Al₄RhCoIr [Amm2] | r2SCAN meta-GGA | cell volume 197.4 Å³ | number of formula units Z 2 | volume per atom 14.10 Å³
TiZrMg₂O₆ [I4/m] | r²SCAN+rVV10 | volume of the conventional unit cell 226.5 Å³ | number of formula units Z 2
CoLiGe [P4/nmm] | r2SCAN meta-GGA | volume of the conventional unit cell (6 atoms) 87.66 Å³
Li3ScI6 [C2] | r²SCAN+rVV10 | conventional cell volume (20 atoms) 627.6 Å³
IrAgCo [Imm2] | PET-OMat-S (machine-learned potential) | unit cell volume (Z = 2) 88.75 Å³
Mo₂CeSi₂C [P4/mmm] | r2SCAN meta-GGA | conventional cell volume 95.34 Å³ | number of formula units Z 1
GeNb₃C₃Sn [Pmm2] | r2SCAN meta-GGA | cell volume V 134.4 Å³ | number of formula units Z 1
TlKSi [P-6m2] | PBEsol+D3(BJ) | unit cell volume (3 atoms) 88.49 Å³
Pb₄PtRh [I422] | DFT-LDA | cell volume (Z = 2) 262.3 Å³
BeHg₃S₄ [I-42m] | r2SCAN meta-GGA | unit-cell volume 358.4 Å³ | number of formula units Z 2
AuClF [C2/c] | r²SCAN+D3(BJ) | unit cell volume 234.8 Å³ | number of atoms in the cell 12
AuNaRbSb [Ama2] | r2SCAN meta-GGA | unit-cell volume (Z = 4) 522.1 Å³ | volume per atom 32.63 Å³
InTiHf₂ [I4/mmm] | r2SCAN meta-GGA | unit cell volume (Z = 2) 164.7 Å³
NpLi₂Rb₃Cl₉ [P-3m1] | r²SCAN+rVV10 | volume of the unit cell (Z = 1) 405.8 Å³
Sn3Si5Ge8 [Pmm2] | PW91 | unit cell volume 404.6 Å³ | number of atoms in the cell 16
matlockite-type BaFCl [P4/nmm] | DFT (PBE) | conventional cell volume 145.2 Å³ | number of formula units Z 2
2H-AlAgO₂ | r2SCAN meta-GGA | cell volume (8 atoms) 87.98 Å³ | volume per atom 11.00 Å³
ReGaRaN₄ [I-4] | r2SCAN meta-GGA | unit-cell volume 275.0 Å³ | number of atoms in the cell 14 | volume per atom 19.64 Å³
IrP₃H₃ [C2/m] | r2SCAN meta-GGA | volume of the unit cell (Z = 4) 339.4 Å³ | volume per atom 12.12 Å³
In₂EuAs₂ [P6₃/mmc] | HSE06 hybrid DFT | conventional cell volume (Z = 2) 281.1 Å³ | volume per atom 28.11 Å³
Fr4AgBr3 [Cmmm] | MS0 | unit cell volume (16 atoms) 847.2 Å³
Cu₂MgBaP₂ [P-3m1] | BEEF-vdW | unit cell volume 115.1 Å³ | number of atoms in the cell 6
PdPtSi2 [P21/m] | r2SCAN meta-GGA | volume of the conventional unit cell (Z = 2) 119.5 Å³
NaLaSe2 [R-3m] | MACE-MPA-0 (machine-learned potential) | volume of the unit cell (hexagonal axes) 351.2 Å³ | number of atoms in the cell 12 | volume per atom 29.27 Å³
Sc₂NiO₄ [Pnma] | r²SCAN+U | unit cell volume (28 atoms) 293.4 Å³
ScGaO3 [R32] | revPBE | unit cell volume (hexagonal axes, 30 atoms) 339.1 Å³
KNO3 [R3m] | vdW-DF-cx | volume of the conventional unit cell (hexagonal axes, 15 atoms) 226.6 Å³
BiRbBr₄ [C2/c] | r²SCAN+rVV10 | volume of the unit cell 944.9 Å³ | number of formula units Z 4
VNbTi [P4/nmm] | r2SCAN meta-GGA | unit-cell volume (Z = 2) 97.12 Å³ | volume per atom 16.19 Å³
AlGa₃As₃Sb [R3m] | r2SCAN meta-GGA | cell volume V (hexagonal axes) 582.9 Å³ | number of formula units Z 3
AlPt₂Sr [R-3m] | DFT-LDA | cell volume (hexagonal axes, 12 atoms) 251.3 Å³
Sn₂SeS [Pmc2₁] | rVV10 | unit-cell volume 219.5 Å³ | number of formula units Z 2